Simulation summary

r2SCAN meta-GGA gives CrTi on a-SiO2 (remark: a learned potential made the glass) an EWF of 3.706 eV and a vacuum work function of the electrode cleaved from the insulator of 3.404 eV.
r2SCAN meta-GGA gives Lu on amorphous SiO2 (remark: a learned potential made the glass) an EWF of 3.294 eV, a vacuum work function of the electrode cleaved from the insulator of 2.975 eV and an unrelaxed interfacial separation energy per unit area of 3.993 J/m².
r2SCAN meta-GGA predicts that Tc3Mn on a-HfO2 (remark: a learned potential made the glass; this method failed a lab check: effective work function on HfO₂) has an EWF of 4.083 eV.
r2SCAN meta-GGA predicts that Os3V on a-SiO2 (remark: a learned potential made the glass) has an EWF of 4.389 eV and a vacuum work function of the electrode cleaved from the insulator of 4.413 eV.
r2SCAN meta-GGA predicts that largely disordered AlHf on amorphous Al2O3 with 4.5 O/nm² between them (remark: a learned potential made the glass; this method failed its lab check) has an EWF of 3.406 eV.